Compound	Symmetry	Method	Result
Rb3HgMn2Br9	P-3m1	r²SCAN+U+rVV10	hole mass (in the ab plane) 1.6 m_e; hole mass (along c) 2.4 m_e
KCoIrSe3	P2_1/m	r²SCAN	hole mass (along [101]) 2.5 m_e; hole mass (along b) 8.3 m_e; hole mass (at 9° from [10−1]) 35 m_e
RbNa2InBr4	P2/m	r²SCAN+rVV10	hole mass (at 5° from the normal to the ab plane) 0.52 m_e; hole mass (along b) 3.8 m_e; hole mass (at 5° from a) 5.1 m_e
KNa2InCl4	P2/m	r²SCAN+rVV10	hole mass (at 2° from the normal to the ab plane) 0.93 m_e; hole mass (at 2° from a) 3.8 m_e; hole mass (along b) 4.7 m_e
AlSe (aluminum monoselenide)	P6_3mc	r²SCAN+rVV10	hole mass (in the ab plane) 3.1 m_e; hole mass (along c) 0.21 m_e
SrSe2F10	C2/c	r²SCAN+rVV10	hole mass (at 22° from the normal to the ab plane) 1.2 m_e; hole mass (at 2° from [10−1]) 20 m_e; hole mass (along b) 23 m_e
Na4SmTm3Te8	R-3m	r²SCAN+rVV10	hole mass (in the ab plane) 0.36 m_e; hole mass (along c) 2.5 m_e
KTl2In3F12	R-3m	r²SCAN	hole mass (in the ab plane) 15 m_e; hole mass (along c) 48 m_e